First-principles data

1. BiNbO4 (space group Cmmm): MACE-MPA-0 (machine-learned potential) lowest optical phonon frequency at Γ (imaginary shown as negative) -175.2 1/cm
2. B2 ScAg (space group Pm-3m), +3% uniaxial strain along [001]: DFT (PBEsol) lowest optical phonon frequency at Γ (imaginary shown as negative) 165.6 1/cm
3. YC6 (space group Pm-3m): PET-OMat-S (machine-learned potential) lowest optical phonon frequency at Γ (imaginary shown as negative) -637.6 1/cm
4. Ruddlesden-Popper Ba2SnO4, +1.6% uniaxial strain along [001]: DFT (PBEsol) lowest optical phonon frequency at Γ (imaginary shown as negative) 84.32 1/cm, mean phonon thermal conductivity κ_ph at a temperature of 300 K 3.974 W/m·K, κ_lat ⊥ c at 300 K 4.456 W/m·K, phonon thermal conductivity along the c-axis at 300 K 3.012 W/m·K, Tr(κ_L)/3 at 300 K with zero isotopic mass variance 3.990 W/m·K